Calculated properties

tetragonal magnesium thiogallate (space group I-4) | r2SCAN | strongest infrared line 338 cm-1 | strongest infrared line's intensity 1452 km/mol | total infrared intensity 2413 km/mol | highest polar longitudinal frequency 410 cm-1
brannerite-type cadmium metavanadate | r2SCAN | strongest infrared line 476 cm-1 | strongest infrared line's intensity 3720 km/mol | total infrared intensity 12453 km/mol | highest polar longitudinal frequency 969 cm-1
rhombohedral InCr(BO3)2 (space group R-3) | r2SCAN+U and HSE06 | strongest infrared line 1234 cm-1 | strongest infrared line's intensity 5723 km/mol | total infrared intensity 8971 km/mol | highest polar longitudinal frequency 1398 cm-1
orthorhombic Ba2OS (space group Pmn21) | r2SCAN+rVV10 and r2SCAN | strongest infrared line 153 cm-1 | strongest infrared line's intensity 520 km/mol | total infrared intensity 2205 km/mol | highest polar longitudinal frequency 356 cm-1
tetragonal AgIn3P2Te2 (space group P-4m2) | r2SCAN+rVV10 and r2SCAN | strongest infrared line 294 cm-1 | strongest infrared line's intensity 1264 km/mol | total infrared intensity 2106 km/mol | highest polar longitudinal frequency 316 cm-1
monoclinic In(TeO3)Cl (space group P21/c) | r2SCAN+rVV10 and r2SCAN | strongest infrared line 658 cm-1 | strongest infrared line's intensity 676 km/mol | total infrared intensity 3906 km/mol | highest polar longitudinal frequency 803 cm-1
monoclinic SrPdF5 (space group C2/c) | r2SCAN and HSE06 | strongest infrared line 564 cm-1 | strongest infrared line's intensity 594 km/mol | total infrared intensity 1894 km/mol | highest polar longitudinal frequency 655 cm-1
Pb2(SeO4)F2 (space group C2/c) | r2SCAN | strongest infrared line 791 cm-1 | strongest infrared line's intensity 773 km/mol | total infrared intensity 4615 km/mol | highest polar longitudinal frequency 900 cm-1
hexagonal NaNbO2 (space group P63/mmc) | r2SCAN | strongest infrared line 451 cm-1 | strongest infrared line's intensity 1027 km/mol | total infrared intensity 1423 km/mol | highest polar longitudinal frequency 704 cm-1
triclinic CsZnBP2O8 (space group P-1) | r2SCAN | strongest infrared line 1026 cm-1 | strongest infrared line's intensity 2107 km/mol | total infrared intensity 9255 km/mol | highest polar longitudinal frequency 1233 cm-1
monoclinic Ca2MgIrO6 (space group P21/c) | r2SCAN and HSE06 | strongest infrared line 617 cm-1 | strongest infrared line's intensity 1368 km/mol | total infrared intensity 9968 km/mol | highest polar longitudinal frequency 762 cm-1
orthorhombic Ba4B2ON4 (space group Cmce) | r2SCAN | strongest infrared line 1705 cm-1 | strongest infrared line's intensity 2080 km/mol | total infrared intensity 8739 km/mol | highest polar longitudinal frequency 1746 cm-1
hexagonal cesium magnesium tribromide (space group P63/mmc) | r2SCAN+rVV10 and r2SCAN | strongest infrared line 265 cm-1 | strongest infrared line's intensity 335 km/mol | total infrared intensity 690 km/mol | highest polar longitudinal frequency 298 cm-1
tetragonal LaBiO4 (space group I41/a) | r2SCAN | strongest infrared line 567 cm-1 | strongest infrared line's intensity 1513 km/mol | total infrared intensity 4660 km/mol | highest polar longitudinal frequency 656 cm-1
BiCr2SbO8 (space group Cmmm) | r2SCAN+U and HSE06 | strongest infrared line 472 cm-1 | strongest infrared line's intensity 3515 km/mol | total infrared intensity 9435 km/mol | highest polar longitudinal frequency 731 cm-1
tetragonal CuMgRhF6 (space group P42nm) | r2SCAN | strongest infrared line 456 cm-1 | strongest infrared line's intensity 932 km/mol | total infrared intensity 3209 km/mol | highest polar longitudinal frequency 521 cm-1